DFT results

We ran DFT (r2SCAN) on La2WO6 (Pmn21) and found that its longest distance from O to its first shell of neighbours is 2.626 Å. When molybdenum oxide dibromide (#12) ((100) biaxial strain, ε = +3.6%) is calculated with r2SCAN+rVV10, the longest distance from O to its first shell of neighbours is 1.951 Å and the strain normal to the (100) plane is -3.020 %. When MoTlOCl<sub>4</sub> (#5) ((100) biaxial strain, ε = -0.75%) is calculated with r2SCAN+rVV10, the longest distance from O to its first shell of neighbours is 1.691 Å and the strain normal to the (100) plane is 0.833 %.